crystal, symmetry, theory, result
LiBiMgO4, Imma, r2SCAN meta-GGA, a-axis hole effective mass 1.5 m0; c-axis hole effective mass 28 m0
LiTlPbF4, P21/m, r2SCAN meta-GGA, hole effective mass along [010] 2.9 m0; effective hole mass along a direction tilted 4° from the c axis 3.7 m0; mh* (4° from a*) 30 m0
inverse spinel Ga2CuO4, "Imma, No. 74", r2SCAN meta-GGA, c-axis hole effective mass 2.5 m0; hole effective mass along [010] 5.4 m0; a-axis hole effective mass 5.9 m0
rhombohedral U3ThCs2O12, "R-3m, No. 166", r2SCAN meta-GGA, hole effective mass mh* in the (001) plane 4.2 m0; c-axis hole effective mass 5.5 m0
trigonal Al2AgRbCl8, "P-3, No. 147", r²SCAN+rVV10, hole effective mass mh* in the (001) plane 6.1 m0; c-axis hole effective mass 15 m0
α-TcCl3, -, r²SCAN+rVV10, hole effective mass mh* in the (001) plane 21 m0
monoclinic OsYbSr2O6, "P2_1/c, No. 14", r2SCAN meta-GGA, hole effective mass along [010] 2.1 m0; a-axis hole effective mass 3.0 m0
Cs2KTaPo4, I-42m, r²SCAN+rVV10, hole effective mass mh* in the (001) plane 0.76 m0; c-axis hole effective mass 1.1 m0